Calculated properties

crystal; space group; case; theory; median MFP of heat-carrying phonons [nm]; median v_g (heat carriers) [km/s]; median phonon lifetime (heat-carrying modes) [ps]
Hf2Ge; I4/mcm; at 600 K; DFT-r2SCAN; 45; 2.5; 17